W2TeCrO12 (Pm) was studied in PBE, where its unit cell volume equals 219.6 Å³ and its number of atoms in the cell equals 16.
Li2Ag (P6/mmm, hexagonal) was studied in WC, where its unit cell volume equals 47.01 Å³ and its number of atoms in the cell equals 3.